formula	space group	method	remark	result
zinc telluride	P6422	Stillinger-Weber (force field)	doubtful: it relaxed to a cell whose proportions differ from the given one's by over 8%	unit cell volume (6 atoms) 160.8 Å³
YbOCl	R-3m	HSE06+D3	-	volume of the unit cell (hexagonal axes) 328.0 Å³; number of atoms in the cell 18; volume per atom 18.22 Å³
InGaSb2	P3m1	sX-LDA	-	unit-cell volume 123.2 Å³; number of formula units Z 1
AuInO2	R-3m	r²SCAN	-	cell volume V (hexagonal axes, Z = 3) 177.0 Å³
Lu2Mg2O5	Cmcm	r²SCAN	-	unit cell volume (Z = 4) 411.8 Å³; volume per atom 11.44 Å³
niobium indium carbide MAX phase	P63/mmc	GGA-PBEsol	-	volume of the unit cell (8 atoms) 123.9 Å³
Ga8Te2Se3S3	P3m1	PBEsol+D3(BJ)	-	unit cell volume 373.0 Å³; number of formula units Z 1
cubic caesium lead bromide	-	GGA-PBEsol	-	cell volume V 202.1 Å³; number of atoms in the cell 5
ZrO2	P42/nmc	BLYP	-	conventional cell volume 72.40 Å³; number of atoms in the cell 6
Rb2Li2PbO4	C2/m	optB88-vdW	-	unit cell volume (18 atoms) 271.1 Å³
Ba2Pd6PtSi	C2/m	r²SCAN	-	unit-cell volume 428.0 Å³; number of atoms in the cell 20; volume per atom 21.40 Å³
InGa2P3	P3m1	GGA-PBEsol	-	unit cell volume (6 atoms) 130.9 Å³
Ba2ZrHfO6	P4/mmm	GGA-PBEsol	-	volume of the unit cell 144.4 Å³; number of atoms in the cell 10; volume per atom 14.44 Å³
InGaAs2	P3m1	GGA-PBE	-	volume of the conventional unit cell 106.8 Å³; number of atoms in the cell 4
Zr2Ti2BiSb	I4mm	PET-OMAD-S (machine-learned potential)	-	volume of the conventional unit cell 246.4 Å³; number of formula units Z 2; volume per atom 20.53 Å³
Ca2MgPt4Al3	P-4m2	r²SCAN	-	volume of the unit cell (Z = 1) 188.5 Å³
Y2InAl2N5	R3m	MACE-MPA-0+D3(BJ) (machine-learned potential)	-	cell volume (hexagonal axes, 30 atoms) 348.4 Å³
Lu3Pt2	R-3	r²SCAN	-	cell volume (hexagonal axes) 1019 Å³; number of formula units Z 9; volume per atom 22.65 Å³
LaBi3Sc2Al2O12	P-4	GGA-PBEsol	-	cell volume (20 atoms) 235.2 Å³
Mn5S6	C2/m	r²SCAN	-	unit cell volume 390.7 Å³; number of formula units Z 2
Ba2AgAu4As3	P-4m2	HSE	-	unit cell volume 233.1 Å³; number of atoms in the cell 10
hafnium monophosphide	Fm-3m	PET-OMAD-S (machine-learned potential)	-	volume of the conventional unit cell (8 atoms) 139.3 Å³
Rh3Pt	Pm-3m	TM	-	cell volume V (4 atoms) 56.17 Å³
Ga2TeSe	R3m	PBE+D3(BJ)	-	cell volume (hexagonal axes) 324.2 Å³; number of formula units Z 3; volume per atom 27.02 Å³